When PtTe in Cmcm is calculated with r²SCAN, the L* value is 78, the CIELAB a* (+ red, − green) is 3, the colour coordinate b* is 2 and the C* is 4. When an O interstitial (O$_{i}$) in Hg$_{2}$(AsO$_{4}$)F in C2/c, #15 is calculated with r²SCAN with HSE06 band edges, the ε(2+/+) − E$_{v}$ is 0.16 eV, the E$_{c}$ − ε(2+/+) is 2.04 eV, the ε(+/0) − E$_{v}$ is 0.96 eV, the donor ionization energy (+/0) is 1.24 eV, the acceptor ionization energy (0/−) is 1.73 eV and the E$_{c}$ − ε(0/−) is 0.47 eV.